Simulation summary

Compound; Symmetry; System; Theory; Result; experiment
Se3Y2; Fddd, No. 70; -; hybrid DFT (HSE06); ΔE_f -2.2 eV atom⁻¹; -
LaO12Y7; I212121, No. 24; -; DFT (r2SCAN); "2p orbital population per O atom (occupied states) 4.9; VBM-referenced center of mass of the occupied O 2p partial DOS -1.45 eV"; -
S4Se2W3; P3m1, No. 156; -; r2SCAN and r2SCAN+rVV10; frequency of the highest polar LO mode 435 cm⁻¹; -
Ni3In2Sn; P6/mmm; -; PBEsol+SOC; highest phonon energy ħω_max 34 meV; -
CdK2S4Sn; I-4, No. 82; -; DFT (LDA); ΔE_f -0.9 eV atom⁻¹; -
MgRu4Ti3; R-3m, No. 166; -; DFT (r2SCAN); "elastic stiffness coefficient c33 297.4 GPa; elastic stiffness coefficient c44 101.4 GPa; VRH Poisson's ratio 0.308; aggregate compressional wave velocity V_P 6.256 km s⁻¹; S-wave velocity of the polycrystalline material 3.294 km s⁻¹; θ_D from the mean sound velocity 450.6 K"; -
F6PbTa; R-3, No. 148; -; hybrid DFT (HSE06); wavenumber of the lowest-lying optical phonon at the Brillouin zone centre (negative if imaginary) 35.48 cm⁻¹; -
GdRh2; Fd-3m, No. 227; -; AM05; magnetization M 2.3 Bohr magnetons per atom; saturation moment per atom = 2.27 μB (cubic Laves)
ZrGe0.65Si0.35O4; I41/a; random alloy; DFT (r2SCAN); "mixing energy 3.9 meV atom⁻¹; interaction parameter Ω 0.102 eV per shared site; calculated density 5.72 g cm⁻³; excess volume over the linear Vegard interpolation between end members 0.1 %"; -
BrClHY; R3m, No. 160; -; r2SCAN+rVV10; "V_zz(Y) 5.45 ×10²¹ V/m²; Y quadrupolar asymmetry parameter η_Q 0.00; V_zz(H) -0.53 ×10²¹ V/m²; H quadrupolar asymmetry parameter η_Q 0.00; size of the H NMR quadrupolar coupling C_Q 0.036 MHz; highest H NQR frequency 0.027 MHz"; -
S6Sn2V3; R-3, No. 148; -; hybrid DFT (HSE06); computed smallest valence-to-conduction band separation at the same k-point 1.69 eV; -
Ca5Pd6Sn6; Im-3m; -; DFT (r2SCAN); "mean Ca Bader volume 14.5 Å3; mean Pd Bader volume 23.4 Å3; mean Sn Bader volume 29.4 Å3"; -
Ag2F2O5P2; C2/c, No. 15; holes; HSE06+SOC; "maximum PF/τ at 300 K 9.1 ×10¹⁰ W/(m K² s); maximum PF/τ at 600 K 13 ×10¹⁰ W/(m K² s); maximum PF/τ at 900 K 13 ×10¹⁰ W/(m K² s)"; -
F2H5N; Imm2, No. 44; -; r2SCAN+D3(BJ); wavenumber of the lowest-lying optical phonon at the Brillouin zone centre (negative if imaginary) 106.3 cm⁻¹; -
sigma-Ta2Al; P42/mnm; -; DFT (r2SCAN); K_0 185 GPa; -
In2Te8Zn5; I-4m2, No. 119; -; r2SCAN+rVV10; "3d orbital population per Zn atom (occupied states) 10; VBM-referenced center of mass of the occupied Zn 3d partial DOS -6.89 eV; 5s orbital population per In atom (occupied states) 1.1; VBM-referenced center of mass of the occupied In 5s partial DOS -6.13 eV; 5p orbital population per In atom (occupied states) 1.8; 5s orbital population per Te atom (occupied states) 1.8"; -